Computed values

DFT (PBE) predicts that ordered AlP0.5As0.5 [P3m1, No. 156] ((0001) biaxial strain, ε∥ = +3.6%, ε⊥ = 0) has a strain energy per atom of 30.63 meV/atom and an average in-plane normal stress (+ tensile, − compressive) of 5.694 GPa.

DFT (PBE) predicts that CsSrCl3 [P1, No. 1] (+0.75% shear deformation between [100] and [010]) has a strain energy per atom of 0.042 meV/atom and a shearing stress (τ) of 0.046 GPa.

DFT (LDA) predicts that Cd2HgS3 [I-4m2, No. 119] (ε_biax = -2% in the (001) plane) has a strain energy per atom of 3.287 meV/atom and an average in-plane normal stress (+ tensile, − compressive) of -1.036 GPa.

Stillinger-Weber (force field) gives ordered Cd0.5Zn0.5S [P-4m2, No. 115] (ε_biax = -1.2% in the (001) plane) a strain energy per atom of 2.563 meV/atom and an average in-plane normal stress (+ tensile, − compressive) of -1.548 GPa.

DFT (r2SCAN) predicts that 4H-Ag [P63/mmc, No. 194] (ε_biax = -1.5% in the (0001) plane) (remark: doubtful) has a strain energy per atom of 4.373 meV/atom.

Tersoff (force field) gives 2H-Si0.5Ge0.5 (ε_biax = -1.6% in the (0001) plane) a strain energy per atom of 7.027 meV/atom and an average in-plane normal stress (+ tensile, − compressive) of -3.378 GPa.

DFT (r2SCAN) predicts that Na3OCl [Pm-3m, No. 221] ((001) biaxial strain, ε∥ = +1.5%, ε⊥ = 0) has a strain energy per atom of 2.267 meV/atom and an average in-plane normal stress (+ tensile, − compressive) of 1.257 GPa.

DFT (PBEsol) predicts that CsRbGe2Cl6 [Pm] (-0.8% uniaxial strain along [100]) has a strain energy per atom of 0.207 meV/atom and a uniaxial stress σ (positive in tension) of -0.127 GPa.

rigid-ion Morse (force field) gives ZnO [F-43m, No. 216] (ε_biax = +0.75% in the (001) plane) a strain energy per atom of 0.315 meV/atom and an average in-plane normal stress (+ tensile, − compressive) of 0.566 GPa.

PET-MAD-S 1.6 (machine-learned potential) gives rock-salt PbSe [Fm-3m] (-2.4% biaxial strain in the (001) plane) a strain energy per atom of 14.20 meV/atom and an average in-plane normal stress (+ tensile, − compressive) of -3.450 GPa.

PET-OMat-S (machine-learned potential) predicts that CsCl-type LiAg ((110) biaxial strain, ε∥ = +2%, ε⊥ = 0) has a strain energy per atom of 3.529 meV/atom and an average in-plane normal stress (+ tensile, − compressive) of 1.677 GPa.

DFT (PBEsol) predicts that Sc5AlN6 [C2/m] (-0.5% biaxial strain in the (001) plane) has a strain energy per atom of 0.859 meV/atom and an average in-plane normal stress (+ tensile, − compressive) of -2.371 GPa.

DFT (PBEsol) predicts that Ge3Si3N8 [P-6] (-3% uniaxial strain along [11-20], other dimensions held) has a strain energy per atom of 11.09 meV/atom and a uniaxial stress σ (positive in tension) of -10.26 GPa.

PET-OMat-S (machine-learned potential) predicts that In3Al2P5 [I-4m2] (-2% biaxial strain in the (001) plane) has a strain energy per atom of 6.239 meV/atom and an average in-plane normal stress (+ tensile, − compressive) of -2.108 GPa.

DFT (r2SCAN) predicts that ordered CoGe0.25Si0.75 [R3, No. 146] (uniaxially strained by +1% along [11-20]) has a strain energy per atom of 1.001 meV/atom and a uniaxial stress σ (positive in tension) of 2.960 GPa.

PET-OMAD-S (machine-learned potential) gives H-phase Ti2AlN (ε_biax = +1.2% in the (0001) plane) a strain energy per atom of 3.329 meV/atom and an average in-plane normal stress (+ tensile, − compressive) of 3.402 GPa.

Stillinger-Weber (force field) gives an isolated sheet of ordered MoS0.5Se1.5 (+3.2% uniaxial strain along the shortest lattice vector, other dimensions fixed) a strain energy per atom of 9.827 meV/atom and a uniaxial stress (tension positive) of 3.108 N/m.

PET-MAD-S 1.6 (machine-learned potential) gives layered hexagonal MgMoN2 (ε_biax = -1% in the (0001) plane) a strain energy per atom of 3.910 meV/atom and an average in-plane normal stress (+ tensile, − compressive) of -6.620 GPa.

DFT (PBE) gives CoNiGe2 [Pmc21, No. 26] (ε_biax = -2% in the (100) plane) a strain energy per atom of 5.038 meV/atom and an average in-plane normal stress (+ tensile, − compressive) of -3.258 GPa.

optB86b-vdW gives Ge2Si [I41/amd, No. 141] ((001) biaxial strain, ε∥ = +3%, ε⊥ = 0) a strain energy per atom of 19.60 meV/atom and an average in-plane normal stress (+ tensile, − compressive) of 4.332 GPa.

DFT (PBEsol) gives ordered Sc0.5Al0.5N [R3m, No. 160] (+1.6% axial strain along [1-100] at fixed cross-section) a strain energy per atom of 2.522 meV/atom and a uniaxial stress σ (positive in tension) of 4.303 GPa.

GFN1-xTB (tight binding) predicts that ordered Si0.5Ge0.25Sn0.25 [Cm, No. 8] (uniaxially strained by -1% along [100]) has a strain energy per atom of 0.413 meV/atom and a uniaxial stress σ (positive in tension) of -0.614 GPa.

GFN1-xTB (tight binding) predicts that hexagonal graphite (C) (ε_biax = +1.2% in the (0001) plane) has a strain energy per atom of 11.14 meV/atom and an average in-plane normal stress (+ tensile, − compressive) of 16.90 GPa.

LAK predicts that α-B6O (ε_biax = -3% in the (0001) plane) has a strain energy per atom of 32.96 meV/atom and an average in-plane normal stress (+ tensile, − compressive) of -24.57 GPa.

PET-OMAD-S (machine-learned potential) gives HgZn2SeTe2 [P3m1, No. 156] (ε_biax = +3% in the (10-10) plane) a strain energy per atom of 12.56 meV/atom and an average in-plane normal stress (+ tensile, − compressive) of 2.320 GPa.

PET-OMat-S (machine-learned potential) predicts that cubic BN (uniaxially strained by +3.6% along [001]) has a strain energy per atom of 16.00 meV/atom and a uniaxial stress σ (positive in tension) of 24.70 GPa.

DFT (PBE) predicts that CdHgS2 [P3m1] (-1.2% biaxial strain in the (10-10) plane) has a strain energy per atom of 1.844 meV/atom and an average in-plane normal stress (+ tensile, − compressive) of -0.887 GPa.

DFT (LDA) gives KLaS2 [R-3m] (+3% biaxial strain in the (0001) plane) a strain energy per atom of 14.40 meV/atom and an average in-plane normal stress (+ tensile, − compressive) of 2.742 GPa.

rSCAN gives wurtzite BP [P63mc, No. 186] (ε_biax = -1.2% in the (11-20) plane) a strain energy per atom of 5.141 meV/atom and an average in-plane normal stress (+ tensile, − compressive) of -5.912 GPa.

GFN1-xTB (tight binding) gives W (ε_biax = -2% in the (111) plane) a strain energy per atom of 25.76 meV/atom and an average in-plane normal stress (+ tensile, − compressive) of -12.65 GPa.

SevenNet-l3i5 (machine-learned potential) gives IrAl3 [P63/mmc, No. 194] (ε_biax = -4.5% in the (0001) plane) a strain energy per atom of 68.24 meV/atom and an average in-plane normal stress (+ tensile, − compressive) of -16.48 GPa.

DFT (PBE) gives cubic ZnS (ε_biax = +2% in the (001) plane) a strain energy per atom of 3.882 meV/atom and an average in-plane normal stress (+ tensile, − compressive) of 1.675 GPa.